First-principles data

Task: estimate the r²SCAN result for Ca3Ag2Zn2P4 in P-3m1, No. 164.
Answer: modulus of rigidity (G) 40.8 GPa, elastic modulus 103 GPa, ν 0.26, crystal density 4.40 g/cm3, bulk modulus −V(∂P/∂V) 67.9 GPa and elastic anisotropy index Aᵁ 0.19